Simulation summary

formula & space group & method & result \\
\hline
monoclinic C$_{10}$H$_{16}$CdN$_{6}$NiO$_{2}$ & C2/c & r2SCAN+rVV10 & V$_{zz}$ at the O nucleus -19.1 ×10²¹ V/m²; η of the EFG at O 0.86; size of the O NMR quadrupolar coupling C$_{Q}$ 11.8 MHz; highest zero-field quadrupole resonance frequency of the O nuclei 3.21 MHz \\
vacancy-ordered double perovskite Cs$_{2}$TeCl$_{6}$ & - & r2SCAN+rVV10 & V$_{zz}$ at the Cs nucleus 0.00 ×10²¹ V/m²; V$_{zz}$ at the Te nucleus 0.00 ×10²¹ V/m²; V$_{zz}$ at the Cl nucleus 15.8 ×10²¹ V/m²; η of the EFG at Cl 0.00; size of the Cl NMR quadrupolar coupling C$_{Q}$ 31.1 MHz; highest zero-field quadrupole resonance frequency of the Cl nuclei 15.6 MHz \\
cubic NiPt$_{2}$S$_{4}$ & Fd-3m & r²SCAN & V$_{zz}$ at the Ni nucleus 0.00 ×10²¹ V/m²; V$_{zz}$ at the S nucleus -1.39 ×10²¹ V/m²; η of the EFG at S 0.00; size of the S NMR quadrupolar coupling C$_{Q}$ 2.33 MHz; highest zero-field quadrupole resonance frequency of the S nuclei 1.16 MHz \\
LiMn2P3O10 & P21/m & r2SCAN+U & V$_{zz}$ at the Li nucleus 0.29 ×10²¹ V/m²; η of the EFG at Li 0.58; size of the Li NMR quadrupolar coupling C$_{Q}$ 0.277 MHz; highest zero-field quadrupole resonance frequency of the Li nuclei 0.146 MHz; V$_{zz}$ at the Mn nucleus 2.30 ×10²¹ V/m²; η of the EFG at Mn 0.64 \\
monoclinic Cd$_{3}$Ga$_{2}$Te$_{6}$ & C2 & r2SCAN+rVV10 & V$_{zz}$ at the Ga nucleus 2.28 ×10²¹ V/m²; η of the EFG at Ga 0.91; size of the Ga NMR quadrupolar coupling C$_{Q}$ 9.41 MHz; highest zero-field quadrupole resonance frequency of the Ga nuclei 5.32 MHz \\
Zr2ZnAl2 & C2/m & r²SCAN & V$_{zz}$ at the Zn nucleus 3.29 ×10²¹ V/m²; η of the EFG at Zn 0.40; size of the Zn NMR quadrupolar coupling C$_{Q}$ 9.70 MHz; highest zero-field quadrupole resonance frequency of the Zn nuclei 2.83 MHz \\
rhombohedral SrHf(BO$_{3}$)$_{2}$ & R-3 & r²SCAN & V$_{zz}$ at the Sr nucleus -1.93 ×10²¹ V/m²; η of the EFG at Sr 0.00; size of the Sr NMR quadrupolar coupling C$_{Q}$ 14.2 MHz; highest zero-field quadrupole resonance frequency of the Sr nuclei 2.37 MHz; V$_{zz}$ at the Hf nucleus -4.34 ×10²¹ V/m²; η of the EFG at Hf 0.00 \\
rhombohedral BiSbO$_{3}$ & R-3 & r2SCAN+rVV10 & V$_{zz}$ at the Bi nucleus -42.2 ×10²¹ V/m²; η of the EFG at Bi 0.00; size of the Bi NMR quadrupolar coupling C$_{Q}$ 431 MHz; highest zero-field quadrupole resonance frequency of the Bi nuclei 71.8 MHz; V$_{zz}$ at the Sb nucleus -41.8 ×10²¹ V/m²; η of the EFG at Sb 0.00 \\
zircon-type LuPO4 & I41/amd & r²SCAN & V$_{zz}$ at the Lu nucleus -3.33 ×10²¹ V/m²; η of the EFG at Lu 0.00; size of the Lu NMR quadrupolar coupling C$_{Q}$ 281 MHz; highest zero-field quadrupole resonance frequency of the Lu nuclei 60.2 MHz; V$_{zz}$ at the P nucleus -0.82 ×10²¹ V/m²; η of the EFG at P 0.00 \\
orthorhombic Ag$_{6}$AuZn & Amm2 & r²SCAN & V$_{zz}$ at the Zn nucleus 0.80 ×10²¹ V/m²; η of the EFG at Zn 0.91; size of the Zn NMR quadrupolar coupling C$_{Q}$ 2.36 MHz; highest zero-field quadrupole resonance frequency of the Zn nuclei 0.633 MHz \\
UFe2Si2 & I4/mmm & r²SCAN & V$_{zz}$ at the Fe nucleus -1.84 ×10²¹ V/m²; η of the EFG at Fe 0.00; V$_{zz}$ at the Si nucleus 1.78 ×10²¹ V/m²; η of the EFG at Si 0.00 \\
orthorhombic Sc$_{2}$ZrZn & Imm2 & r²SCAN & V$_{zz}$ at the Zr nucleus 11.7 ×10²¹ V/m²; η of the EFG at Zr 0.07; size of the Zr NMR quadrupolar coupling C$_{Q}$ 49.7 MHz; highest zero-field quadrupole resonance frequency of the Zr nuclei 14.9 MHz; V$_{zz}$ at the Zn nucleus 0.62 ×10²¹ V/m²; η of the EFG at Zn 0.48 \\
orthorhombic SrCu$_{2}$GeS$_{4}$ & Pmn2$_{1}$ & r²SCAN & V$_{zz}$ at the Sr nucleus -5.62 ×10²¹ V/m²; η of the EFG at Sr 0.67; size of the Sr NMR quadrupolar coupling C$_{Q}$ 41.5 MHz; highest zero-field quadrupole resonance frequency of the Sr nuclei 6.65 MHz; V$_{zz}$ at the Cu nucleus 2.56 ×10²¹ V/m²; η of the EFG at Cu 0.37 \\
orthorhombic NaCuPuS$_{3}$ & Cmcm & r²SCAN & V$_{zz}$ at the Na nucleus 0.27 ×10²¹ V/m²; η of the EFG at Na 0.99; size of the Na NMR quadrupolar coupling C$_{Q}$ 0.682 MHz; highest zero-field quadrupole resonance frequency of the Na nuclei 0.393 MHz; V$_{zz}$ at the Cu nucleus -0.61 ×10²¹ V/m²; η of the EFG at Cu 0.76 \\
orthorhombic BaNb$_{2}$O$_{4}$ & Pbcm & r²SCAN & V$_{zz}$ at the Ba nucleus -34.5 ×10²¹ V/m²; η of the EFG at Ba 0.30; size of the Ba NMR quadrupolar coupling C$_{Q}$ 197 MHz; highest zero-field quadrupole resonance frequency of the Ba nuclei 99.8 MHz \\
monoclinic Y$_{2}$Cu$_{7}$Al$_{3}$ & P2/m & r²SCAN & V$_{zz}$ at the Y nucleus 4.27 ×10²¹ V/m²; η of the EFG at Y 0.20 \\